[r2SCAN+U] K2FeVO5 in P21: density = 2.67 g/cm³, energy above competing phases = 37 meV/atom